Calculated properties

| Crystal | Symmetry | experiment | Functional | Remark | Magnetization M [μB per atom] |
|---|---|---|---|---|---|
| Li₆Te₉Ti₄ | P3̄m1 | - | r²SCAN | the magnetic order is undecided | 0.21 |
| Fe6SnGe | P4/mmm | - | GAM | - | 2.01 |
| As₂TeZr₂ | Immm | - | r2SCAN+rVV10 | - | 0.00 |
| Fe₂Si₂Y | I4/mmm | - | r²SCAN | - | 1.00 |
| BaCuF₆ | P1̄ | - | r²SCAN | - | 0.00 |
| V3MnIr4 | Cmmm | - | r²SCAN | doubtful | 0.06 |
| IrO₆PdSr₂ | C2/m | - | r²SCAN | - | 0.00 |
| In₅Pd₆ | Immm | - | r²SCAN | - | 0.00 |
| AlBiCu₂O₆ | R3 | - | rSCAN | - | 0.20 |
| CuDyOSe | P4/nmm | - | r2SCAN+rVV10 | 4f moments left out | 0.00 |
| CoF₅Y | C2/c | - | GAM | - | 0.43 |
| gillespite-type BaCrO₁₀Si₄ | - | - | r2SCAN+U | - | 0.00 |
| PaPu₂Rb₂S₆ | C2/m | - | r2SCAN+rVV10 | - | 0.00 |
| N₆NbSi₂Ta | Pbcn | - | r²SCAN | - | 0.00 |
| mercury titanate | R3̄ | - | r2SCAN+U | - | 0.00 |
| thallium gallium diselenide | I4/mcm | - | r²SCAN | - | 0.00 |
| CuZnGa4 | I4/mcm | - | r²SCAN | - | 0.00 |
| Ba₃GaSb₃ | Cmce | - | r2SCAN+rVV10 | - | 0.00 |
| L12 Fe₃Pt | - | saturation moment per atom = 2.2 μB (Cu3Au (L1_2) type, ordered, extrapolated to 0 K, magnetization) | r2SCAN+SOC | - | 2.33 |
| BaEu6H2Si3B6O26 | P6mm | - | r²SCAN | - | 0.82 |
| CsMn₂Rb₃Sb₄ | Amm2 | - | r²SCAN | - | 0.80 |
| Ag2PbAuCl8 | P2/m | - | r2SCAN+rVV10 | - | 0.09 |
| Cl₈Li₂OsRb | P1̄ | - | r2SCAN+rVV10 | - | 0.00 |
| ClMoO₄Tm | C2/m | - | r²SCAN | 4f moments left out | 0.00 |
| Ba₂CoCuN₂ | Pmmm | - | TASK | - | 0.00 |
| AgGeH₃I₃N | Cc | - | HSE06 | - | 0.00 |
| 3R-molybdenum disulfide | R3m | - | r2SCAN+rVV10 | - | 0.00 |
| orthorhombic silicon diselenide | Ibam | - | rev-vdW-DF2 | - | 0.00 |
| bismuth oxide | P4̄2₁c | - | HSE06 | - | 0.00 |
| CrMn2Ga | P4/mmm | - | vdW-DF2 | doubtful | 0.64 |
| AgBa₆Zn₂ | Immm | - | r²SCAN | - | 0.01 |
| Ba₂O₄Tc | I4/mmm | - | HSE06 | - | 0.00 |